Simulation summary

* Nb-V-Sn compound Nb12VSn3 (Pmmm, #47): DFT (r2SCAN) n(Nb 4d) per atom summed over filled states 4.3, barycentre of the filled part of the Nb 4d band referenced to the Fermi energy -1.82 eV, n(V 3d) per atom summed over filled states 3.7, barycentre of the filled part of the V 3d band referenced to the Fermi energy -1.29 eV, n(Sn 5s) per atom summed over filled states 1.2, barycentre of the filled part of the Sn 5s band referenced to the Fermi energy -8.40 eV
* mercury cadmium sulfide Hg2CdS3 (Cmc2_1, #36), conduction electrons: HSE06 + spin-orbit coupling maximum power factor per unit relaxation time (PF/τ) at 300 K 1.2 ×10¹⁰ W/(m K² s), maximum power factor per unit relaxation time (PF/τ) at 600 K 3.4 ×10¹⁰ W/(m K² s), maximum power factor per unit relaxation time (PF/τ) at 900 K 6.2 ×10¹⁰ W/(m K² s)
* SrMo2Ge2C (P4/mmm, #123): DFT (r2SCAN) interband part of Im ε(ω) at a photon energy of 0.5 eV 11, interband part of Im ε(ω) at a photon energy of 0.75 eV 16, interband part of Im ε(ω) at a photon energy of 1 eV 24, interband part of Im ε(ω) at a photon energy of 1.25 eV 26, interband part of Im ε(ω) at a photon energy of 1.5 eV 26, interband part of Im ε(ω) at a photon energy of 2 eV 21
* TlBa2Ca3Cu4O11 (Pmm2, #25): DFT (r2SCAN) N_6s(EF) of Tl in states/(eV·Tl atom) 0.004, N_6p(EF) of Tl in states/(eV·Tl atom) 0.006, N_5d(EF) of Ba in states/(eV·Ba atom) 0.006, N_3d(EF) of Ca in states/(eV·Ca atom) 0.004, N_3d(EF) of Cu in states/(eV·Cu atom) 0.29, N_2p(EF) of O in states/(eV·O atom) 0.15
* Co-Ir-Ni-Al compound Co4IrNiAl6 (P4mm, #99): SevenNet-l3i5 (machine-learned potential) volume 12.0 Å³ per atom
* Cs-K-Au-Bi compound Cs3K2AuBi2 (R-3m, #166), +3.6% [0001]/[11-20] shear strain: hybrid DFT (HSE06) computed Eg^dir 1.358 eV
* NaGaGe (P63/mmc): DFT (r2SCAN) E_hull 6 meV/atom, cohesive energy per atom 2.81 eV atom⁻¹, theoretical density 3.91 g/cm^3
* titanium antimonide TiSb2 (I4/mcm, #140): DFT (r2SCAN) plasma energy ħω_p 1.6 eV, ⟨v_F²⟩^(1/2) 0.38 ×10⁶ m/s, N(EF) for both spins 0.15 per eV per atom, total e–ph coupling constant 0.10, transport electron-phonon coupling constant 0.10, phonon energy at which the cumulative transport electron-phonon coupling reaches half its total 14 meV
* CsLiCN2 (P2/c, #13), Zn incorporated on the Li sublattice, in the growth limit that most favours this defect: r2SCAN with HSE06 band edges formation energy at the VBM for charge state +1 -1.00 eV, formation energy at the VBM for charge state -1 5.50 eV
* rubidium calcium mercury fluoride Rb3Ca2HgF9 (P-3m1, #164): DFT (r2SCAN) hole eff. mass (ab plane) 14 mₑ, c-axis hole mass mh,c 17 mₑ
* barium gold oxide BaAu2O4 (I4_1/a, #88): r2SCANh (remark: without LO-TO splitting) ω_max(Γ) 653 cm⁻¹
* rubidium vanadium bromide RbVBr3 (P-3c1, #165): r2SCAN+U+rVV10 magnetic ordering temperature in the mean-field approximation 384 K, θCW -402 K
* ruthenium aluminum boride Ru3Al2B2 (Cmmm, #65): r2SCAN+SOC heat of formation -0.51 eV atom⁻¹
* lithium thallium protactinium chloride LiTlPaCl6 (P-31c, #163): r2SCAN+rVV10 EFG Vzz (Li) -0.015 ×10²¹ V/m², (Vxx − Vyy)/Vzz at the Li site 0.00, magnitude of the Li quadrupole coupling constant 0.015 MHz, highest Li NQR frequency 0.007 MHz, EFG Vzz (Tl) -2.41 ×10²¹ V/m², (Vxx − Vyy)/Vzz at the Tl site 0.00
* yttrium zirconium arsenide YZrAs (I4/mmm, #139): DFT (r2SCAN) site-resolved magnetic moment (Y) 0.12 μ_B, site-resolved magnetic moment (Zr) 0.03 μ_B
* Ta-V-Mo compound Ta2V3Mo3 (Immm, #71): DFT (r2SCAN) reflectivity (450 nm) 56 %, reflectivity (550 nm) 60 %, reflectivity (633 nm) 61 %, reflectivity (650 nm) 62 %
* GdB2O4(OH) (P2_1, #4): hybrid DFT (HSE06) computed direct gap Eg^dir 6.82 eV, computed electronic band gap Eg with SOC included 6.65 eV
* barium platinum gold antimonide BaPtAuSb2 (P2_1/m, #11): r2SCAN+rVV10 n(Ba 5p) per atom summed over filled states 6.0, barycentre of the filled part of the Ba 5p band referenced to the Fermi energy -13.67 eV, n(Pt 5d) per atom summed over filled states 9.2, barycentre of the filled part of the Pt 5d band referenced to the Fermi energy -3.25 eV, n(Au 5d) per atom summed over filled states 9.7, barycentre of the filled part of the Au 5d band referenced to the Fermi energy -5.08 eV
* Pr-Fe-Ag compound Pr6Fe13Ag (I4/mcm, #140): DFT (r2SCAN) volume 19.2 Å³ per atom
* CaCd2In (Cmcm): DFT (r2SCAN) Cd–Cd nearest-neighbor distance 2.87 Å, minimum cadmium–indium bond distance d_min 2.96 Å, minimum calcium–indium bond distance d_min 3.29 Å
* magnesium manganese oxide MgMn2O8 (P-3m1, #164): r2SCAN+rVV10 heat of formation -1.50 eV atom⁻¹
* Mn3O2(BO3) (P2/m, #10): r2SCAN+U 46 component of the elastic stiffness tensor in Voigt notation 2.1 GPa
* CsGeSbBr6 (P312, #149): DFT (r2SCAN) average electron effective mass 0.71 mₑ
* titanium tin oxide TiSn3O8 (Immm, #71), O vacancy, lattice site 8m, reduced coordinates (0.24, 0, 0.19): DD-RSH-CAM (remark: further charges may be stable) (2+/0) thermodynamic transition level above the valence band edge 3.56 eV, (2+/0) thermodynamic transition level below the conduction band edge 1.36 eV